Crystal; Space group; Theory; Result
Ba2MnIr3O12; R-3m; DFT-r2SCAN; "number of electrons in occupied 5p states per Ba atom 5.9; band center ε_5p − EF of occupied Ba states -12.37 eV; number of electrons in occupied 3d states per Mn atom 4.8; band center ε_3d − EF of occupied Mn states -3.69 eV; number of electrons in occupied 5d states per Ir atom 6.2; band center ε_5d − EF of occupied Ir states -4.41 eV"
SrCr6S8; R-3, No. 148; DFT-r2SCAN; D(EF) 0.086 per eV per atom
Am2O2Cl; P-3m1, No. 164; DFT-r2SCAN; "Am-projected spin moment magnitude from a calculation with spin-orbit coupling 5.53 Bohr magnetons; total spin moment M_spin with spin–orbit coupling (SOC) 12.68 μB per formula unit"
Fe2Rh3Si; P2/m, No. 10; r2SCAN+DMFT at 600 K with a fixed double counting; "magnetic-ion contribution to the states at the poorer edge of the DMFT gap (0 if there is no gap or a wide band sets it) 0.00 %; mean persistent Fe moment (DMFT) 2.62 Bohr magnetons"